Compound & Symmetry & Theory & Remark & Result \\
\hline
Sc2Se2S & C2/m & r2SCAN with HSE06 band edges & - & p-type doping limit above the VBM 0.31 eV; n-type pinning energy below the conduction band minimum -0.42 eV \\
Ti2Ni2AlBi intermetallic & I-42d & r2SCAN with HSE06 band edges & - & p-type doping limit above the VBM 0.50 eV; n-type pinning energy below the conduction band minimum -0.38 eV \\
BiCuOSe & P4/nmm & r2SCAN with HSE06 band edges & - & p-type doping limit above the VBM -0.42 eV; n-type pinning energy below the conduction band minimum 0.46 eV \\
NaCaSiO3(OH) & P21 & r2SCAN with HSE06 band edges & only lower bounds & p-type doping limit above the VBM 1.64 eV; n-type pinning energy below the conduction band minimum 2.81 eV \\
Sc2GeSe4 & Fd-3m & r2SCAN+rVV10 with HSE06 band edges & - & p-type doping limit above the VBM -0.34 eV; n-type pinning energy below the conduction band minimum 1.10 eV \\
platinum sulfide PtS2 & R-3m & r2SCAN+rVV10 with HSE06 band edges & - & p-type doping limit above the VBM -0.73 eV; n-type pinning energy below the conduction band minimum -0.68 eV \\
orthorhombic SiSe2 & - & r2SCAN+rVV10 with HSE06 band edges & - & p-type doping limit above the VBM -1.02 eV \\
wurtzite-derived MgGeN2 & - & r2SCAN with HSE06 band edges & - & p-type doping limit above the VBM 1.12 eV; n-type pinning energy below the conduction band minimum 0.68 eV \\
lithium lead oxide Li8PbO6 & R-3 & r2SCAN with HSE06 band edges & - & p-type doping limit above the VBM 1.24 eV; n-type pinning energy below the conduction band minimum 1.20 eV \\
Ca4GeN4 & P21/c & r2SCAN with HSE06 band edges & - & p-type doping limit above the VBM 0.82 eV; n-type pinning energy below the conduction band minimum -0.64 eV \\
C6H5K2NaO7 & P-1 & r2SCAN+rVV10 with HSE06 band edges & only lower bounds & p-type doping limit above the VBM 2.01 eV; n-type pinning energy below the conduction band minimum 2.48 eV \\
Cu2ZnSiS4 & Pc & r2SCAN with HSE06 band edges & - & p-type doping limit above the VBM 0.32 eV; n-type pinning energy below the conduction band minimum 1.67 eV \\
zinc beryllium telluride ZnBeTe2 & Pmn21 & r2SCAN+rVV10 with HSE06 band edges & - & p-type doping limit above the VBM -0.93 eV; n-type pinning energy below the conduction band minimum 0.97 eV \\
C13H11ClCuN3 & Cmc21 & r2SCAN+rVV10 with HSE06 band edges & only lower bounds & p-type doping limit above the VBM 0.85 eV; n-type pinning energy below the conduction band minimum 0.56 eV \\
lithium barium rhenium nitride LiBa2ReN4 & P21/m & r2SCAN with HSE06 band edges & - & p-type doping limit above the VBM 1.01 eV; n-type pinning energy below the conduction band minimum -1.03 eV \\
molybdenum oxide MoO3 & P63/m & r2SCAN with HSE06 band edges & - & p-type doping limit above the VBM 1.31 eV \\